Calculated properties

According to r2SCAN+U and HSE06, Mg1 O8 V4 (space group Pm, monoclinic) (remark: signs depend on the cell's orientation) has a d11 coefficient of 0.5 pC/N, a d12 coefficient of -2.3 pC/N, a d13 coefficient of 1.7 pC/N, a d15 coefficient of -1.4 pC/N, a d24 coefficient of -2.3 pC/N and a d26 coefficient of -13.8 pC/N.
At the r²SCAN level, Cs3 F3 H12 N4 (space group I-43d, cubic) (remark: signs depend on the cell's orientation) shows a d14 coefficient of 5.3 pC/N.
According to r²SCAN, Al2 S3 Se1 Zn1 (space group P1, triclinic) (remark: signs depend on the cell's orientation) has a d11 coefficient of 0.1 pC/N, a d12 coefficient of 0.0 pC/N, a d13 coefficient of 0.1 pC/N, a d14 coefficient of -2.9 pC/N, a d15 coefficient of -0.2 pC/N and a d16 coefficient of 0.0 pC/N.
According to r2SCAN+rVV10 and r2SCAN, ZnInGaTe3S (space group P1) (remark: signs depend on the cell's orientation) has a d31 coefficient of -2.5 pC/N, a d32 coefficient of 0.8 pC/N, a d33 coefficient of 2.1 pC/N, a d34 coefficient of 1.0 pC/N, a d35 coefficient of -0.3 pC/N and a d36 coefficient of 5.6 pC/N.
According to r2SCAN+rVV10 and r2SCAN, In1 Se3 (space group P1, triclinic) (remark: signs depend on the cell's orientation) has a d11 coefficient of 11.2 pC/N, a d12 coefficient of 4.6 pC/N, a d13 coefficient of -15.9 pC/N, a d14 coefficient of -22.9 pC/N, a d15 coefficient of -9.0 pC/N and a d16 coefficient of 1.7 pC/N.
At the r²SCAN level, S2 Se1 Zn3 (space group Cc, monoclinic) (remark: signs depend on the cell's orientation) shows a d31 coefficient of 0.5 pC/N, a d32 coefficient of 0.5 pC/N, a d33 coefficient of -1.0 pC/N and a d35 coefficient of 0.0 pC/N.
According to r²SCAN, BaSnN2 (space group I-42d) (remark: signs depend on the cell's orientation) has a d14 coefficient of 8.9 pC/N and a d36 coefficient of 105 pC/N.
At the r2SCAN+rVV10 and r2SCAN level, Ga2 Se1 Te2 (space group Cc, monoclinic) (remark: signs depend on the cell's orientation) shows a d11 coefficient of 3.3 pC/N, a d12 coefficient of 4.0 pC/N, a d13 coefficient of -2.9 pC/N, a d15 coefficient of 3.3 pC/N, a d24 coefficient of 6.4 pC/N and a d26 coefficient of -3.1 pC/N.
According to r2SCAN and PBEsol+U, As1 Cr1 Te1 (space group P2₁3, cubic) (remark: signs depend on the cell's orientation) has a d14 coefficient of 1.1 pC/N.
At the r2SCAN+rVV10 and r2SCAN level, NaSnP (space group P63mc) (remark: signs depend on the cell's orientation) shows a d15 coefficient of -16.9 pC/N, a d31 coefficient of -2.1 pC/N and a d33 coefficient of -1.6 pC/N.
At the r2SCAN+U and HSE06 level, Hf1 Mn1 O6 Pt1 (space group P4₂nm, tetragonal) (remark: signs depend on the cell's orientation) shows a d15 coefficient of -1.9 pC/N, a d31 coefficient of -0.8 pC/N and a d33 coefficient of 2.0 pC/N.
According to r²SCAN, La3 O6 Sc1 (space group Cmc2₁, orthorhombic) (remark: signs depend on the cell's orientation) has a d15 coefficient of 7.2 pC/N, a d24 coefficient of 7.7 pC/N, a d31 coefficient of -1.3 pC/N, a d32 coefficient of 0.3 pC/N and a d33 coefficient of 1.1 pC/N.
According to r²SCAN, ScTaO4 (space group Pnc2) (remark: signs depend on the cell's orientation) has a d15 coefficient of 6.2 pC/N, a d24 coefficient of 27.8 pC/N, a d31 coefficient of -2.4 pC/N, a d32 coefficient of 1.4 pC/N and a d33 coefficient of 5.0 pC/N.
At the r²SCAN level, AgBS2 (space group P21) (remark: signs depend on the cell's orientation) shows a d34 coefficient of 7.9 pC/N and a d36 coefficient of -2.0 pC/N.
At the r²SCAN level, PtTiO4 (space group I41md) (remark: signs depend on the cell's orientation) shows a d15 coefficient of 2.8 pC/N, a d31 coefficient of 0.2 pC/N and a d33 coefficient of -1.3 pC/N.
At the r2SCAN+U and HSE06 level, Ca1 La1 Mn1 O6 Sn1 (space group P1, triclinic) (remark: signs depend on the cell's orientation) shows a d21 coefficient of 0.1 pC/N, a d22 coefficient of 0.2 pC/N, a d23 coefficient of -0.2 pC/N, a d24 coefficient of 0.1 pC/N, a d25 coefficient of -1.4 pC/N and a d26 coefficient of 1.2 pC/N.